Simulation summary

1. Sr₂Pd₃As₃ (Immm, No. 71): r²SCAN Pd 4d electron count per atom (filled states) 9.4, occupied Pd 4d band center relative to the Fermi level -3.05 eV, As 4s electron count per atom (filled states) 1.7, occupied As 4s band center relative to the Fermi level -11.34 eV, As 4p electron count per atom (filled states) 3.9, occupied As 4p band center relative to the Fermi level -3.40 eV
2. W₂InSi₃ (P4mm, No. 99): mBEEF formation energy from the elements 0.04 eV atom⁻¹
3. Y₂IrAg (Fm3̄m, No. 225): r²SCAN calculated band gap in the presence of spin-orbit coupling 0.00 eV
4. Y₁₂Mn₅C₁₅ (P6̄2m, No. 189): r²SCAN total magnetic moment per atom 0.08 Bohr magnetons per atom
5. BaPb (Cmcm, No. 63): the RPA on formation and cohesion (on r2SCAN's orbitals) cohesive energy E_coh from ACFDT-RPA 3.09 eV atom⁻¹, RPA-calculated E_form -0.694 eV atom⁻¹ [experiment: formation enthalpy -150 kJ/mol]
6. Ag6AuIn (P-6m2): r²SCAN bare conduction-electron plasma energy E_p 6.96 eV, smallest eigenvalue of the unscreened plasma frequency tensor 6.56 eV, −ε_1/ε_2 at 633 nm 3.3, percentage of solar radiation absorbed by an opaque slab 15 %, fraction of daylight transmitted by a 10-nm-thick film 41 %, spectral width of the hyperbolic regime 0.00 eV
7. Mg₄PtAu (P4/mmm, No. 123): r²SCAN platinum 5d density of states at the Fermi energy per eV per platinum atom 0.11, gold 5d density of states at the Fermi energy per eV per gold atom 0.030
8. Pd₄Sb (I4/m, No. 87): r²SCAN reflectivity at 450 nm 49 %, reflectivity at 550 nm 57 %, reflectivity at 633 nm 59 %, reflectivity at 650 nm 60 %
9. C₈H₉F₈N₄NiP (C2/c, No. 15): r2SCAN+rVV10 bulk elastic modulus 35 GPa
10. MnScInF₆ (P312, No. 149): r2SCAN+U shifted to the HSE06 gap n(E ⊥ c) at 589 nm 1.63, refractive index for 589 nm light polarised parallel to the c-axis 1.62
11. La₆Ag₃Al (P2₁/m, No. 11): r²SCAN mean Bader basin volume V_Bader of La 27.5 Å^3, mean Bader basin volume V_Bader of Ag 32.1 Å^3, mean Bader basin volume V_Bader of Al 34.3 Å^3
12. CeOCl (P4/nmm), at 600 K: r2SCAN+U a-axis lattice thermal conductivity of a single 100 nm grain 2.9 W m⁻¹ K⁻¹, b-axis lattice thermal conductivity of a single 100 nm grain 2.9 W m⁻¹ K⁻¹, lattice thermal conductivity κ_L of an individual 100 nm crystallite along the c axis 0.89 W m⁻¹ K⁻¹
13. Nb₃PN (Cmcm, No. 63): r²SCAN average net Bader charge per Nb atom 1.14 e, average net Bader charge per P atom -1.66 e, average net Bader charge per N atom -1.74 e
14. FrMo(SO₄)₂ (P3̄, No. 147): r2SCAN+U Mo 4d electron count per atom (filled states) 4.0, normalized first moment of the occupied Mo 4d projected density of states about the VBM -2.72 eV, S 3p electron count per atom (filled states) 1.2, normalized first moment of the occupied S 3p projected density of states about the VBM -7.35 eV, O 2p electron count per atom (filled states) 4.9, normalized first moment of the occupied O 2p projected density of states about the VBM -4.09 eV
15. BaF₂(110) on top of CsBr(110): r2SCAN+rVV10 W_sep 0.568 J/m2, minimum distance across the interface d_min 3.11 Å, potential step due to the interface dipole -0.647 eV
16. RbDyGeBr₆ (P312, No. 149): HSE (remark: 4f levels left out) calculated band-gap energy 4.35 eV